Simulation summary

[r2SCAN meta-GGA] pyrochlore Lu2Ti2O7: magnetic moment per formula unit = 0.00 μB
[r2SCAN meta-GGA] Pt2SnSb [#11]: net moment per formula unit = 0.00 μB
[r2SCAN+rVV10] YMgCuAs2 [#156]: total magnetic moment = 0.00 μB per formula unit
[r2SCAN meta-GGA] C54 TiSi2: magnetic moment = 0.00 μB per formula unit
[r2SCAN meta-GGA] SrVTeO6 [#149]: total spin moment = 0.00 μB/formula unit
[r2SCAN meta-GGA] NaCa3GeSe3 [#217]: total magnetic moment per formula unit = 0.00 μB
[r2SCAN meta-GGA] Sr3LaIn2 [#26]: magnetic moment = 0.22 μB/formula unit
[WC] CoPt2Ni9 [#123]: magnetic moment = 8.41 μB per formula unit
[r2SCAN meta-GGA] ThPtSb [P63mc]: total magnetic moment = 0.00 μB/formula unit
[r2SCAN+rVV10] Tl2Pa3Se8 [#12]: magnetic moment = 1.00 μB/formula unit
[OFR2] VMnGaC [#186] (remark: another spin order may be lower): net magnetic moment = 1.94 μB/formula unit
[r2SCAN meta-GGA] MnAuFeO4 [#62] (remark: another spin order may be lower): magnetic moment per formula unit = 8.00 μB